Calculated properties

Q: What does r2SCAN+U give for SrCeO2I [Cmcm]?
A: The energy above the hull (EAH) is 0.0 meV/atom and the density ρ is 5.28 g cm⁻³.

Q: What does r2SCAN+U give for AgCo2GaF8 [C2/m]?
A: The energy above the hull (EAH) is 75 meV/atom and the density ρ is 4.92 g cm⁻³.

Q: What does r2SCAN+U give for CaNi(SO4)2 [C2/m]?
A: The energy above the hull (EAH) is 15 meV/atom and the density ρ is 3.32 g cm⁻³.

Q: What does r2SCAN+rVV10 give for CsAgHgCl4 [P21/m]?
A: The energy above the hull (EAH) is 51 meV/atom, the cohesive energy of the solid is 2.63 eV atom⁻¹, the density ρ is 4.74 g cm⁻³ and the SOC-corrected formation energy is -1.212 eV atom⁻¹.